Computed values

In<sub>3</sub>Ga<sub>4</sub>Sn [Pmmn, #59] | DFT (r2SCAN) | density of states at the Fermi level 0.44 per eV per atom
ordered W<sub>0.5</sub>Mo<sub>0.5</sub>Te<sub>2</sub> (10-13) [P-6m2, #187] | r²SCAN+rVV10 (remark: may be polar) | surface energy 0.84 J/m²
MgHf<sub>2</sub>O<sub>5</sub> [Cmcm, #63], substitutional promethium on the magnesium site, optimal growth conditions for forming the defect | r²SCAN with HSE06 band edges | defect formation energy E^f for a mid-gap Fermi level -0.42 eV
Fe<sub>3</sub>Zn [Fm-3m, #225] | DFT (r2SCAN) | formation enthalpy 0.04 eV per atom
CaAgIn [Imm2, #44] | DFT (r2SCAN) | calculated E<sub>gap</sub> 0.00 eV
HoCr<sub>2</sub>Si<sub>2</sub> [I4/mmm, #139] | DFT (r2SCAN) | Drude plasma energy ħΩ_p 3.09 eV | RMS Fermi velocity 3.70 ×10⁵ m/s | figure of merit ρ<sub>0λ</sub> 20.9 ×10⁻¹⁶ Ω m² | smallest principal plasma frequency 2.65 eV | largest principal plasma frequency 3.29 eV | product of bulk resistivity and mean free path (ρ<sub>0λ</sub>) along the optimal axis 19.0 ×10⁻¹⁶ Ω m²
LiPaVS<sub>4</sub> [Imma, #74] | hybrid DFT (HSE06) | calculated E<sub>gap</sub> 1.82 eV
LiSi<sub>2</sub>N<sub>3</sub> [Cmc2<sub>1</sub>, #36], interstitial nitrogen | r²SCAN with HSE06 band edges | number of unpaired spins in charge state +2 1 | number of unpaired spins in charge state +1 2 | number of unpaired spins in charge state 0 1 | number of unpaired spins in charge state -1 0.00 | number of unpaired spins in charge state -2 1 | number of unpaired spins in charge state -3 0.00
TiVGeC [P6<sub>3</sub>mc, #186] | DFT (r2SCAN) | B<sub>0</sub> 178 GPa
MgFeCrO<sub>4</sub> [P4<sub>1</sub>22, #91] | r²SCAN+U | K/G 2.22 | v<sub>l</sub> 8.26 km/s | transverse elastic wave velocity v<sub>t</sub> 4.38 km/s | average sound velocity 4.89 km/s | T<sub>Debye</sub> 669 K | minimum lattice contribution to the thermal conductivity 2.0 W/(m·K)
C6H6CoN8O4 [C2/c] | r²SCAN+rVV10 | stiffness matrix element C<sub>11</sub> 91.5 GPa | stiffness matrix element C<sub>12</sub> 22.5 GPa | stiffness matrix element C<sub>13</sub> 20.4 GPa | stiffness matrix element C<sub>22</sub> 25.7 GPa | stiffness matrix element C<sub>23</sub> 22.9 GPa | stiffness matrix element C<sub>33</sub> 68.1 GPa
SrNi<sub>4</sub>Au<sub>8</sub> [I4/mmm, #139] | DFT (r2SCAN) | N(E<sub>F</sub>) including spin-orbit coupling 0.58 per eV per atom